DFT results

formula; symmetry; system; theory; LDA energy relative to the mixture of competing phases [meV/atom]
Ti5B8N; R-3m; compare: mixture; LDA against the same mixture relaxed again; 30
magnesium nitride chloride; R3̄m, no. 166; compare: mixture; LDA against the same mixture relaxed again; -20